{"formula": "Ca2Co3O8", "sg": "P63mc", "xc": "r²SCAN+U", "mean spins with what they induce (Co) [μB]": 1}